First-principles data

PET-MAD-S 1.6 (machine-learned potential) predicts that tetragonal ordered AlAs0.8Sb0.2 (I-4m2, No. 119) has an incompressibility of 64 GPa.
GGA-PBEsol gives monoclinic Hg3S2Se (Cc, No. 9) an incompressibility of 57 GPa.
r²SCAN gives rhombohedral Ca2La3 (R-3m, No. 166) an incompressibility of 21 GPa.
r²SCAN gives BaCu2S2 (Pnma) an incompressibility of 73 GPa.
r²SCAN gives triclinic Sr5Cr2N7 (P-1, No. 2) an incompressibility of 82 GPa.
GGA-PBEsol predicts that In3Ga2N5 (I-4m2) has an incompressibility of 153 GPa.
SevenNet-l3i5 (machine-learned potential) gives cubic SrHfF6 (Fm-3m, No. 225) an incompressibility of 49 GPa.
r²SCAN predicts that rhombohedral BaP2HfO6 (R-3m, No. 166) (cell parameters taken from BaB2HfO6) (remark: doubtful: a control may not isolate what it is meant to, or may not be quite as described) has an incompressibility of 121 GPa.